DFT results

r2SCAN+DMFT at 600 K with a fixed double counting predicts that Ti4Co2Pd3Sn4 (space group P42/nmc) (double counting: fixed, bands: r2scan, kelvin: 600) has a magnetic-ion character at the poorer band edge in DMFT, set to 0 if gapless or if a wide band determines the gap of 0.00 %. r2SCAN shifted to the HSE06 gap predicts that WIn2CeO8 (space group Cmmm) has a static refractive index n(0) of 2.12, a high-frequency dielectric constant ε∞ of 4.51, a refractive index at 589 nm of 2.19, a long-wavelength Δn of 0.195, an optical anisotropy Δn (589 nm) of 0.218 and a Vd of 25. DFT (r2SCAN) predicts that Zn9Mg2Sr (space group R-3m) has a volume of 17.0 A^3/atom. r2SCAN+rVV10 gives TlNaSe (space group Pnma) a ⟨V_Bader⟩(Na) of 9.8 Å3, a ⟨V_Bader⟩(Tl) of 33.4 Å3 and a ⟨V_Bader⟩(Se) of 40.3 Å3. DFT (r2SCAN) predicts that WTi4C4N (space group R-3m) has a main component Vzz of the EFG tensor at W of -10.2 ×10²¹ V/m², a quadrupole asymmetry parameter for tungsten of 0.00, a main component Vzz of the EFG tensor at N of -0.36 ×10²¹ V/m², a quadrupole asymmetry parameter for nitrogen of 0.00, a size of the N NMR quadrupolar coupling CQ of 0.180 MHz and a maximum nitrogen nuclear quadrupole resonance (NQR) frequency of 0.135 MHz. hybrid DFT (HSE06) gives Fe2BaC2 (space group I4/mmm) a lowest optical phonon frequency at Γ (imaginary shown as negative) of 87.81 1/cm. DFT (r2SCAN) predicts that Al and Ga on each other's sites in GaAlO3 (space group R32) (charge: 0) has a swap energy ΔE_swap for two nearby atoms of 0.01 eV. HSEsol predicts that CuP3 (space group I-42d) has a volume of 16.8 A^3/atom. r2SCAN+U+rVV10 predicts that MnTlLiCl6 (space group P312) has a main component Vzz of the EFG tensor at Li of -0.019 ×10²¹ V/m², a quadrupole asymmetry parameter for lithium of 0.00, a size of the Li NMR quadrupolar coupling CQ of 0.019 MHz, a maximum lithium nuclear quadrupole resonance (NQR) frequency of 0.009 MHz, a main component Vzz of the EFG tensor at Tl of 0.49 ×10²¹ V/m² and a quadrupole asymmetry parameter for thallium of 0.00. r2SCAN+rVV10 gives Hg3AsSe4I (space group P6_3mc) a max. phonon frequency of 274 1/cm, an average phonon frequency ⟨ω⟩ of 111 1/cm, a first-moment Debye temperature of 212 K, a largest phonon band gap of 40 1/cm, a zero-point energy correction of 20.6 meV atom⁻¹ and a specific heat capacity at constant volume cV (T = 298 K) of 0.194 J/g·K. r2SCAN+rVV10 with HSE06 band edges gives a Mg_Cu center in GaInCu2Te2Se2 (space group C2) (Wyckoff site 2b, x = 0, y = 0.27, z = 0.5) a (+1/0) charge transition level above the VBM of 0.97 eV and a (+1/0) charge transition level below the CBM of 0.01 eV. r2SCAN+rVV10 predicts that C4H12N2O10Se2V2 (space group P2_1/c) has a formation energy of -0.91 eV per atom. DFT (PBEsol) gives LaZr2Ir2 (space group I4/mmm) (at 1 GPa) (remark: without LO-TO splitting) a highest phonon wavenumber at q = 0 (without LO–TO splitting) of 233 1/cm. DFT (r2SCAN) predicts that Ga2PtSrSi (space group Imm2) has a resistivity–mean free path product along the worst axis of 21.5 ×10⁻¹⁶ Ω m². DFT (PBEsol) gives the (100) surface of FrNa2SbS4 (space group I-42m) (7.3 Å film) a surface IP of 5.92 eV. DFT (r2SCAN) gives Mg8Ga3 (space group P-1) a D(EF) of 0.29 per eV per atom. DFT (r2SCAN) predicts that Al4Mo2Yb (space group I4/mmm) has a resistivity–mean free path product along the worst axis of 19.4 ×10⁻¹⁶ Ω m². DFT (r2SCAN) gives ScSrAsH2 (space group Cmcm) a vibrational contribution to the free energy at 50 K of 85 meV atom⁻¹, a vibrational contribution to the free energy at 100 K of 82 meV atom⁻¹, a vibrational contribution to the free energy at 200 K of 71 meV atom⁻¹, a vibrational contribution to the free energy at 298 K of 52 meV atom⁻¹, a vibrational contribution to the free energy at 600 K of -37 meV atom⁻¹ and a vibrational contribution to the free energy at 1000 K of -208 meV atom⁻¹. DFT (r2SCAN) gives a dilute Sb solute in Nb3B3C (space group Cmcm) (remark: it replaces Nb; with a chemical potential of -1.38 eV for the replaced atom) a heat of solution ΔH_sol from the pure element of 5.08 eV. HSE06@PBE gives HfZnSe3 (space group R-3) (under 6 GPa pressure) a calculated direct gap Eg,dir of 1.997 eV. DFT (r2SCAN) gives the Ag_Cd–P_Te center in CdTe a pair binding energy (> 0 is attractive) for Ag_Cd′ + P_Te′ ⇌ (Ag_Cd-P_Te)′′ of -0.50 eV. DFT (r2SCAN) gives SnIn2Lu (space group P4/mmm) an imaginary dielectric function ε2 (interband only) at 3 eV of 10 and an imaginary dielectric function ε2 (interband only) at 5 eV of 5.7. MACE-MPA-0 (machine-learned potential) predicts that Pt3Pd3Ta4 (space group Cmmm) has a transverse acoustic velocity vT in polycrystalline form of 2.032 km/s and a Debye temperature ΘD from the average sound velocity of 268.3 K. DFT (r2SCAN) predicts that V2Ru3In (space group P4/mmm) has a number of electrons in occupied 5p states per In atom of 2.2 and an occupied In 5p band center relative to the Fermi level of -4.15 eV. r2SCAN+rVV10 gives the Al2O3 (11−20) (corundum structure)–Li (110) interface (remark: this method failed its lab check) an ideal work of separation of 1.37 J m-2, a metal–substrate work of adhesion Wa (not exceeding 2σ_metal) of 1.10 J m-2 and a contact angle θ of 0 deg. hybrid DFT (HSE06) gives PbSrK2I6 (space group Fm-3m) a mass density of 3.620 g/cm^3, a mean nearest-neighbour distance of 3.445 Å, an a of 12.77 Å and an average of the 6 shortest interatomic distances from the Sr site of 3.212 Å. DFT (r2SCAN) predicts that the Al_Si–C_N center in β-Si3N4 has a minimum computed energy of the pair at 3.11 Å relative to the pair at its shortest separation (total charge -2) of -0.94 eV, a minimum computed energy of the pair at 3.3 Å relative to the pair at its shortest separation (total charge -2) of -0.91 eV, a minimum computed energy of the pair at 3.38 Å relative to the pair at its shortest separation (total charge -2) of -0.89 eV and a minimum computed energy of the pair at 3.58 Å relative to the pair at its shortest separation (total charge -2) of -0.89 eV. hybrid DFT (HSE06) predicts that a H_i center in CuAu-I ordered GaInAs2 (space group P-4m2) (ordered arrangement of the alloy atoms) has a total spin moment for q = +1 of 0 Bohr magnetons. DFT (r2SCAN) gives Zn2Pd4Zr3 (space group C2/m) a Drude plasma frequency of 2.92 eV, an rms electron group velocity at EF of 3.00 ×10⁵ m/s, a ρλ of 18.6 ×10⁻¹⁶ Ω m², a smallest intraband plasma frequency of 2.80 eV, a largest intraband plasma frequency of 3.01 eV and a ρ × λ (best axis) of 17.1 ×10⁻¹⁶ Ω m². HSE12 gives AlInZr4 (space group P-6m2) a volume of 21.4 A^3/atom. r2SCAN+rVV10 with HSE06 band edges predicts that a Cl_Se center in Rb2Se2 (space group P-62m) (4h (1/3, 2/3, z) site with z = 0.2) has an unpaired-electron count n_unp at a net charge of +1 of 0.00, an unpaired-electron count n_unp at a net charge of 0 of 1 and an unpaired-electron count n_unp at a net charge of -1 of 0.00. r2SCAN and r2SCAN+rVV10 gives MgBa2AsP (space group Cmc2_1) (remark: signs depend on the cell's orientation) a bare electronic contribution to r33 of -1.26 pm/V, a bare electronic contribution to r23 of 0.76 pm/V, a bare electronic contribution to r42 of 0.71 pm/V, a bare electronic contribution to r13 of 0.71 pm/V and a bare electronic contribution to r51 of 0.70 pm/V.